Computed values

Crystal & Symmetry & Method & ε1 at 633 nm & Imaginary part of the relative permittivity at 633 nm \\
\hline
Hf2TiZn3 & P4/mmm & r2SCAN meta-GGA & 0.40 & 26 \\
CaAg8Zn2 & C2/m & r2SCAN meta-GGA & -18 & 15 \\
Mo4InAlC2 & P-6m2 & r2SCAN meta-GGA & 0.05 & 11 \\
Cr4InGeN2 & P-6m2 & r2SCAN meta-GGA & 4.8 & 21 \\